DFT results

With DFT-r2SCAN, we obtain for BaTa₃Nb₅O₁₄ (Pmc2₁) a total spin moment per formula unit of 0.00 μB.